DFT results

When InCa2 in I4/mmm is calculated with PBEsol, the unit cell volume (Z = 2) is 191.4 Å³ and the volume per atom is 31.90 Å³. When V2CuTe4 in Pm is calculated with r2SCAN, the unit cell volume (7 atoms) is 175.4 Å³. When RhZr3Hf2 in R-3m is calculated with SevenNet-l3i5 (machine-learned potential), the unit cell volume (hexagonal axes) is 387.6 Å³ and the number of formula units Z is 3. When In2NiLu in Cmcm is calculated with PBEsol, the unit cell volume is 311.2 Å³ and the number of atoms in the cell is 16. When CuCo2MnN in P4/mmm is calculated with optPBE-vdW, the unit cell volume (Z = 1) is 53.92 Å³. When chalcopyrite SnZnP2 in I-42d is calculated with r2SCAN, the unit cell volume is 361.0 Å³ and the number of atoms in the cell is 16. When Sn5Se3Te2 in R-3m is calculated with r2SCAN, the unit cell volume (hexagonal axes) is 875.6 Å³ and the number of formula units Z is 3. We ran r2SCAN on 2H-NiSrO3 and found that its unit cell volume is 118.6 Å³, its number of formula units Z is 2 and its volume per atom is 11.86 Å³. When Be2Li2RbF7 in P2_1/c is calculated with r2SCAN, the unit cell volume is 597.6 Å³, the number of formula units Z is 4 and the volume per atom is 12.45 Å³. When Hf2CSi in Pmc2_1 is calculated with r2SCAN, the unit cell volume (Z = 2) is 113.1 Å³. We ran MS-B86bl on ZnCd2CaTe4 in I-4 and found that its unit cell volume (16 atoms) is 579.8 Å³. We ran HSE06 on Ti3O5 in C2/m and found that its unit cell volume is 355.2 Å³, its number of formula units Z is 4 and its volume per atom is 11.10 Å³. When V3InO9 in P2_1/m is calculated with r2SCAN+U, the unit cell volume (Z = 2) is 326.0 Å³. When InGeSn4Te6 in C2/m is calculated with PET-OMat-S (machine-learned potential), the unit cell volume (24 atoms) is 759.4 Å³. We ran r2SCAN+D4 on CdSb2I2 in R-3m and found that its unit cell volume (hexagonal axes) is 552.3 Å³ and its number of formula units Z is 3. When Al3Sb2As in P3m1 is calculated with PBE, the unit cell volume is 167.3 Å³ and the number of formula units Z is 1. When Zn3CaO4 in Pm-3m is calculated with PET-OMAD-S (machine-learned potential), the unit cell volume (8 atoms) is 85.52 Å³. We ran r2SCAN on Rb2SeCl6 in Fm-3m and found that its unit cell volume is 1023 Å³ and its number of formula units Z is 4. When LiNO3 in R-3c is calculated with PBE+D3, the unit cell volume (hexagonal axes, 30 atoms) is 289.5 Å³. When Sn in Pm-3m is calculated with r2SCAN, the unit cell volume (1 atom) is 28.60 Å³. When Ti5RuAl10 in P4mm is calculated with PET-OMat-S (machine-learned potential), the unit cell volume (16 atoms) is 250.9 Å³ and the volume per atom is 15.68 Å³. When HfTi3Mo2Ge4 in Amm2 is calculated with PBEsol, the unit cell volume (20 atoms) is 315.6 Å³. We ran PBEsol on Ga4InN5 in C2/m and found that its unit cell volume is 200.8 Å³ and its number of atoms in the cell is 20. We ran MS2 on AlIn3N4 in Pc and found that its unit cell volume (16 atoms) is 226.0 Å³ and its volume per atom is 14.13 Å³.